Formula; Symmetry; System; Method; Remark; Result
SiSe₂; I4̄2d, No. 122; selenium antisite on the silicon site (SeSi); r2SCAN+rVV10 with HSE06 band edges; -; emission width at 300 K (hole capture at charge -1) 0.40 eV
SrB₂S₄; P2₁/c, No. 14; lithium on the strontium site (LiSr); r2SCAN with HSE06 band edges; further charges may be stable; emission width at 300 K (electron capture at charge 0) 0.42 eV
ZnWO4; P2/c; Cr on Zn's site; r2SCAN with HSE06 band edges; further charges may be stable; emission width at 300 K (electron capture at charge +2) 0.63 eV
CaGeO3; P-1; Cl on O's site, site 2i at 0.09 0.1 0.1; r2SCAN with HSE06 band edges; -; emission width at 300 K (hole capture at charge -1) 0.71 eV
LiSr₂(CN₂)Br₃; Fd3̄m, No. 227; sodium on the strontium site (NaSr); r2SCAN with HSE06 band edges; further charges may be stable; emission width at 300 K (electron capture at charge 0) 0.60 eV
Sr2TaN3; Cmc21; C on N's site, site 4a at 0 0.39 0.13; r2SCAN with HSE06 band edges; -; emission width at 300 K (electron capture at charge 0) 0.40 eV
KAuS₅; Ibam, No. 72; arsenic on the sulfur site (AsS), on the crystallographic 16k site with (x, y, z) = (0.21, 0.18, 0.11); r2SCAN with HSE06 band edges; -; emission width at 300 K (hole capture at charge -1) 0.28 eV
Lu(SeO₃)F; P2₁/m, No. 11; nitrogen on the oxygen site (NO), Wyckoff position 2e at (0.08, 0.25, 0.47); r2SCAN with HSE06 band edges; -; emission width at 300 K (electron capture at charge 0) 0.60 eV
SrCa4O5; C2/m; Sr vacancy; r2SCAN with HSE06 band edges; -; emission width at 300 K (electron capture at charge -1) 0.61 eV
BaMgO₂; Cmcm, No. 63; potassium on the barium site (KBa); r2SCAN with HSE06 band edges; further charges may be stable; emission width at 300 K (electron capture at charge 0) 0.54 eV
wurtzite AlN; P63mc; Gd on Al's site; r2SCAN with HSE06 band edges; -; emission width at 300 K (electron capture at charge +1) 0.55 eV
ZnPtF6; R-3; In on Zn's site; r2SCAN with HSE06 band edges; further charges may be stable; emission width at 300 K (hole capture at charge 0) 0.63 eV